r²SCAN run on LiAg2SbS4 (#82), -1% strain applied along the [110] axis finished: lowest optical phonon frequency at Γ (imaginary shown as negative) = 27.00 cm⁻¹
r2SCAN+U+rVV10 run on Rb3Cr2Cl7 (#139) finished: Bader volume averaged over Rb sites = 27.2 Å3, Bader volume averaged over Cr sites = 10.9 Å3, Bader volume averaged over Cl sites = 29.8 Å3
r²SCAN run on CaAuGa6 (P4/mmm), (101) surface, ending in half a plane of Ca over Ga finished: surface energy σ = 0.77 J/m2
EV93 run on CaB2O3F2 (#157) (remark: doubtful) finished: effective mass of electrons = 3.78 m₀
r2SCAN+U run on Bi3CoO7 (Ama2) finished: elastic stiffness C11 = 248 GPa, elastic stiffness C12 = 81.0 GPa, elastic stiffness C13 = 80.9 GPa, elastic stiffness C22 = 195 GPa, elastic stiffness C23 = 70.7 GPa, elastic stiffness C33 = 217 GPa
r²SCAN run on WRu2Zn (#225), pressure: 7.5 GPa finished: lowest optical phonon frequency at Γ (imaginary shown as negative) = 151.3 cm⁻¹
HSE run on Cu2O (Pn-3m), Cl on O's site next to a vacancy of Cu finished: trap level Et − Ev (0/1-) = 1.91 eV, trap depth Ec − Et (0/1-) = 0.12 eV
r2SCAN+D4 run on Li4HF3 (Pm-3m), +0.75% shear strain between [110] and [001] finished: strain energy = 0.087 meV/atom, shearing stress = 0.476 GPa
PET-MAD-S 1.6 (machine-learned potential) run on Cd3Zn2Sn (#123) finished: lowest optical phonon frequency at Γ (imaginary shown as negative) = -38.05 cm⁻¹
r²SCAN run on Ba2AgAu3 (#69) finished: density of states at the Fermi energy including spin-orbit interaction = 0.35 per eV per atom
r²SCAN run on tetrahedrite Cu12Sb4S13 finished: C_abs/V of a small sphere in water (400–700 nm) = 8.2 μm²/μm³, C_abs/V of a small sphere in water (700–1350 nm) = 2.1 μm²/μm³
r²SCAN run on Mg5Ni3 (#15) finished: reflectivity at 450 nm = 65 %, reflectivity at 550 nm = 54 %, reflectivity at 633 nm = 61 %, reflectivity at 650 nm = 62 %
HSE run on orthorhombic ZnGeN2, hydrogen interstitial (H_i) finished: trap level Et − Ev (1+/1-) = 3.08 eV, trap depth Ec − Et (1+/1-) = 0.17 eV
r2SCAN+rVV10 run on Tl2Nb3Br9 (#12) finished: energy separation between the two highest valence bands = 0.82 eV
r²SCAN run on MgRh3Zn2 (#123) finished: reflectivity at 450 nm = 51 %, reflectivity at 550 nm = 46 %, reflectivity at 633 nm = 47 %, reflectivity at 650 nm = 49 %
r²SCAN run on PdSnSe (#29) finished: occupation n_4p per Se atom = 4.5, barycentre of the filled part of the Se 4p band referenced to the Fermi energy = -3.16 eV